Simulation summary

C₈H₇BrO₂Ru (space group P-1, #2) by r2SCAN+rVV10 -> electrons per atom (filled shells, O 2p) 4.4, band centre from the valence band top (filled shells, O 2p) -6.40 eV, electrons per atom (filled shells, Br 4p) 5.5, band centre from the valence band top (filled shells, Br 4p) -1.44 eV
CsPO2N2H4 (space group P43212) by r2SCAN meta-GGA -> electrons per atom (filled shells, Cs 5p) 6.0, band centre from the valence band top (filled shells, Cs 5p) -6.36 eV, electrons per atom (filled shells, P 3p) 1.3, band centre from the valence band top (filled shells, P 3p) -5.37 eV, electrons per atom (filled shells, O 2p) 5.1, band centre from the valence band top (filled shells, O 2p) -2.08 eV
PdSe₃SrY (space group Cmcm, #63) by r2SCAN meta-GGA -> electrons per atom (filled shells, Y 4d) 1.9, electrons per atom (filled shells, Pd 4d) 9.2, band centre from the Fermi level (filled shells, Pd 4d) -2.42 eV, electrons per atom (filled shells, Se 4p) 4.8, band centre from the Fermi level (filled shells, Se 4p) -2.77 eV
GaSi₂₃ (space group Pm-3n, #223) by r2SCAN meta-GGA -> electrons per atom (filled shells, Ga 4s) 1.7, band centre from the Fermi level (filled shells, Ga 4s) -4.95 eV, electrons per atom (filled shells, Ga 4p) 1.2, band centre from the Fermi level (filled shells, Ga 4p) -5.24 eV, electrons per atom (filled shells, Si 3p) 2.8, band centre from the Fermi level (filled shells, Si 3p) -4.05 eV
GaPt₅Zr (space group P4/mmm, #123) by r2SCAN meta-GGA -> electrons per atom (filled shells, Zr 4d) 2.9, band centre from the Fermi level (filled shells, Zr 4d) -3.53 eV, electrons per atom (filled shells, Pt 5d) 9.0, band centre from the Fermi level (filled shells, Pt 5d) -3.26 eV, electrons per atom (filled shells, Ga 4s) 1.2, band centre from the Fermi level (filled shells, Ga 4s) -7.45 eV
Al₃FeYb₂ (space group R-3m, #166) by r2SCAN meta-GGA -> electrons per atom (filled shells, Al 3p) 2.2, band centre from the Fermi level (filled shells, Al 3p) -2.83 eV
Al₅IrLaRh (space group Imm2, #44) by r2SCAN meta-GGA -> electrons per atom (filled shells, La 5d) 2.1, band centre from the Fermi level (filled shells, La 5d) -2.32 eV, electrons per atom (filled shells, La 4f) 0.2, band centre from the Fermi level (filled shells, La 4f) -1.54 eV, electrons per atom (filled shells, Rh 4d) 8.5, band centre from the Fermi level (filled shells, Rh 4d) -3.05 eV
Ge₃InIr₄La₂ (space group P-4m2, #115) by r2SCAN meta-GGA -> electrons per atom (filled shells, La 5d) 2.1, band centre from the Fermi level (filled shells, La 5d) -2.86 eV, electrons per atom (filled shells, La 4f) 0.2, band centre from the Fermi level (filled shells, La 4f) -1.95 eV, electrons per atom (filled shells, Ir 5d) 8.1, band centre from the Fermi level (filled shells, Ir 5d) -2.83 eV
Ni21Sb2P6 (space group Fm-3m) by r2SCAN meta-GGA -> electrons per atom (filled shells, Ni 3d) 8.9, band centre from the Fermi level (filled shells, Ni 3d) -2.27 eV, electrons per atom (filled shells, Sb 5s) 1.7, band centre from the Fermi level (filled shells, Sb 5s) -10.67 eV, electrons per atom (filled shells, Sb 5p) 3.5, band centre from the Fermi level (filled shells, Sb 5p) -4.97 eV
La₄N₅Y (space group I4, #79) by r2SCAN meta-GGA -> electrons per atom (filled shells, N 2p) 4.0, band centre from the valence band top (filled shells, N 2p) -1.28 eV
BiLi₂PuS₄ (space group P2/m, #10) by r2SCAN meta-GGA -> electrons per atom (filled shells, S 3p) 4.8, band centre from the valence band top (filled shells, S 3p) -2.87 eV
ScFeCoSi2 (space group I-4m2) by r2SCAN meta-GGA -> electrons per atom (filled shells, Si 3p) 3.1, band centre from the Fermi level (filled shells, Si 3p) -3.72 eV
PaPb₂Rb₃S₆ (space group C2/m, #12) by r2SCAN+rVV10 -> electrons per atom (filled shells, Rb 4p) 6.0, band centre from the valence band top (filled shells, Rb 4p) -10.47 eV, electrons per atom (filled shells, Pb 6s) 1.9, band centre from the valence band top (filled shells, Pb 6s) -6.33 eV, electrons per atom (filled shells, Pb 6p) 1.5, electrons per atom (filled shells, Pa 6d) 2.7
BrCl₆Ru (space group C2/c, #15) by r2SCAN+rVV10 -> electrons per atom (filled shells, Ru 4d) 6.1, band centre from the valence band top (filled shells, Ru 4d) -3.59 eV, electrons per atom (filled shells, Br 4p) 4.8, band centre from the valence band top (filled shells, Br 4p) -1.88 eV, electrons per atom (filled shells, Cl 3p) 5.2, band centre from the valence band top (filled shells, Cl 3p) -2.18 eV
BiCs₂SbSr₂ (space group P4mm, #99) by r2SCAN+rVV10 -> electrons per atom (filled shells, Cs 5p) 6.0, band centre from the valence band top (filled shells, Cs 5p) -9.36 eV, electrons per atom (filled shells, Bi 6s) 1.8, band centre from the valence band top (filled shells, Bi 6s) -9.06 eV, electrons per atom (filled shells, Bi 6p) 4.9, band centre from the valence band top (filled shells, Bi 6p) -0.46 eV
C₂ScZr₂ (space group Immm, #71) by r2SCAN meta-GGA -> electrons per atom (filled shells, Sc 3d) 1.7, band centre from the Fermi level (filled shells, Sc 3d) -1.99 eV, electrons per atom (filled shells, Zr 4d) 2.8, electrons per atom (filled shells, C 2p) 3.4, band centre from the Fermi level (filled shells, C 2p) -2.75 eV
Al₄Ga₂La₃ (space group C2/m, #12) by r2SCAN meta-GGA -> electrons per atom (filled shells, La 5d) 2.1, band centre from the Fermi level (filled shells, La 5d) -1.54 eV, electrons per atom (filled shells, La 4f) 0.1, band centre from the Fermi level (filled shells, La 4f) -1.36 eV, electrons per atom (filled shells, Ga 4s) 1.0, band centre from the Fermi level (filled shells, Ga 4s) -6.61 eV
F₅Ge₂O (space group C2/m, #12) by r2SCAN meta-GGA -> electrons per atom (filled shells, Ge 4s) 0.9, band centre from the valence band top (filled shells, Ge 4s) -5.71 eV, electrons per atom (filled shells, Ge 4p) 0.8, band centre from the valence band top (filled shells, Ge 4p) -4.93 eV, electrons per atom (filled shells, O 2p) 5.0, band centre from the valence band top (filled shells, O 2p) -2.81 eV
Ba3SrRu2O9 (space group P-3m1) by r2SCAN meta-GGA -> electrons per atom (filled shells, Ba 5p) 5.9, band centre from the valence band top (filled shells, Ba 5p) -11.44 eV, electrons per atom (filled shells, Ru 4d) 5.6, band centre from the valence band top (filled shells, Ru 4d) -4.19 eV, electrons per atom (filled shells, O 2p) 5.1, band centre from the valence band top (filled shells, O 2p) -2.61 eV
CaMgSn (space group Pnma) by r2SCAN meta-GGA -> electrons per atom (filled shells, Sn 5s) 1.7, band centre from the Fermi level (filled shells, Sn 5s) -7.63 eV, electrons per atom (filled shells, Sn 5p) 4.5, band centre from the Fermi level (filled shells, Sn 5p) -2.16 eV
Na₂NpTe₃ (space group C2/m, #12) by r2SCAN+rVV10 -> electrons per atom (filled shells, Np 6d) 2.3, electrons per atom (filled shells, Np 5f) 4.0, band centre from the valence band top (filled shells, Np 5f) -0.77 eV, electrons per atom (filled shells, Te 5s) 1.7, band centre from the valence band top (filled shells, Te 5s) -9.74 eV, electrons per atom (filled shells, Te 5p) 4.7
spinel CdLu₂S₄ by r2SCAN meta-GGA -> electrons per atom (filled shells, Lu 5d) 1.8, electrons per atom (filled shells, Lu 4f) 14, band centre from the valence band top (filled shells, Lu 4f) -3.68 eV, electrons per atom (filled shells, Cd 4d) 10, band centre from the valence band top (filled shells, Cd 4d) -7.68 eV, electrons per atom (filled shells, S 3p) 4.9
K4CuV5O15Cl (space group P4) by r2SCAN+U -> electrons per atom (filled shells, K 3p) 6.0, band centre from the valence band top (filled shells, K 3p) -12.11 eV, electrons per atom (filled shells, Cu 3d) 9.1, band centre from the valence band top (filled shells, Cu 3d) -3.76 eV, electrons per atom (filled shells, V 3d) 2.9, band centre from the valence band top (filled shells, V 3d) -4.23 eV
NiRb₂S₂ (space group Immm, #71) by r2SCAN+rVV10 -> electrons per atom (filled shells, Rb 4p) 6.0, band centre from the valence band top (filled shells, Rb 4p) -11.77 eV, electrons per atom (filled shells, Ni 3d) 8.8, band centre from the valence band top (filled shells, Ni 3d) -1.36 eV, electrons per atom (filled shells, S 3p) 5.0, band centre from the valence band top (filled shells, S 3p) -2.97 eV